{"formula": "ScTiPt2", "sg": "No. 51", "xc": "DFT-r2SCAN", "plasma frequency [eV]": 3.95, "rms Fermi velocity [×10⁵ m/s]": 4.21, "resistivity times mean free path [×10⁻¹⁶ Ω m²]": 14.7, "lowest plasma frequency [eV]": 3.11, "highest plasma frequency [eV]": 4.37, "resistivity times mean free path along best axis [×10⁻¹⁶ Ω m²]": 11.6}
{"formula": "MgTiPt2", "sg": "No. 123", "xc": "DFT-PBEsol", "elastic constant C13 [GPa]": 115.3, "elastic constant C33 [GPa]": 247.0, "elastic constant C44 [GPa]": 99.66, "largest spin moment on one atom [μB]": 0.256, "Drude plasma energy (mean over directions) [eV]": 4.999, "Drude plasma energy (in the basal plane) [eV]": 4.456}